BaO (P4/nmm) by DFT-r2SCAN → computed smallest direct band-gap energy Eg,dir 4.18 eV; vs lab value: BaO (NaCl type, Fm-3m): smallest direct gap 3.98 eV (single crystal, 2 K, direct gap at X point)
Cs2F6HgZn (P4/mmm, #123) by DFT-HSE06 → computed smallest direct band-gap energy Eg,dir 3.62 eV